{"compound": "LiAg5Sb2O8", "space_group": "P-4", "method": "MACE-MPA-0 (machine-learned potential)", "maximum zone-centre phonon frequency ω_max of the modelled cell [cm⁻¹]": 633.0}
{"compound": "Ru3B4", "space_group": "P63/mmc", "method": "DFT-r2SCAN", "G-modulus [GPa]": 188, "modulus of elasticity [GPa]": 471}
{"compound": "C5H10CdN4O4S2", "space_group": "P212121", "system": "at p = 2 GPa", "method": "r2SCAN+D3(BJ)", "remark": "without LO-TO splitting", "highest Γ-point phonon frequency [cm⁻¹]": 3576}
{"compound": "Co5GeB2", "space_group": "I4/mcm", "method": "DFT-r2SCAN", "calculated band gap [eV]": 0.00}
{"compound": "MAX-phase Ta2GaC", "measured": "density 13.05 g/cm³ (theoretical density from lattice parameters)", "method": "DFT-r2SCAN", "G-modulus [GPa]": 122, "modulus of elasticity [GPa]": 307, "Poisson's ratio ν": 0.26, "mass per unit volume [g/cm3]": 13, "B [GPa]": 211, "universal anisotropy index A^U": 0.28}
{"compound": "Zn4TeSe3", "space_group": "R3m", "method": "HSE06 + spin-orbit coupling", "900 K thermoelectric power (TEP) without doping [uV/K]": -350}
{"compound": "β-LiAl", "space_group": "Fd-3m", "method": "PET-OMATPES (a learned potential that was trained on r2SCAN), at its own relaxed structure and not DFT's", "atomic volume [Å3/atom]": 15.7}
{"compound": "Sc2Hf3Si3C", "space_group": "P63/mcm", "method": "DFT-r2SCAN", "atomic volume [Å3/atom]": 16.8}
{"compound": "cubic boron arsenide", "method": "DFT-r2SCAN", "2p-projected electron count per B site in the occupied bands": 2.6, "4s-projected electron count per As site in the occupied bands": 1.3, "arsenic 4s band centre (filled states only, valence band top at zero) [eV]": -12.40, "4p-projected electron count per As site in the occupied bands": 3.1, "arsenic 4p band centre (filled states only, valence band top at zero) [eV]": -4.95}
{"compound": "C24H40N2O4", "space_group": "P-1", "method": "r2SCAN+rVV10", "electron band mass [m0]": 20.00}
{"compound": "Ti4Au3Al2", "space_group": "C2/m", "method": "DFT-r2SCAN", "worst-axis resistivity scaling figure of merit ρ_0 × λ [×10⁻¹⁶ Ω m²]": 31.8}
{"compound": "Zr2Rh3Al", "space_group": "P63/mmc", "method": "DFT-r2SCAN", "hyperbolic spectral bandwidth Δ(ħω) [eV]": 0.00, "average interband ε₂ between 800 and 2500 nm": 47}
{"compound": "Ag2HgGeS3Te", "space_group": "Cm", "system": "biaxially strained by +3% in the (001) plane, cell otherwise fixed", "method": "GW (G0W0@r2SCAN)", "remark": "doubtful", "calculated band gap [eV]": 0.61}
{"compound": "Ti5Ru4Cu", "space_group": "P4/mmm", "method": "DFT-r2SCAN", "average interband ε₂ between 800 and 2500 nm": 25}
{"compound": "La8Ir24Ga15Al", "space_group": "Cmm2", "system": "(021) slab", "method": "DFT-r2SCAN", "surface energy per unit area [J m-2]": 1.75}
{"compound": "PtZn5", "space_group": "P-62m", "method": "DFT-r2SCAN", "worst-axis resistivity scaling figure of merit ρ_0 × λ [×10⁻¹⁶ Ω m²]": 10.9}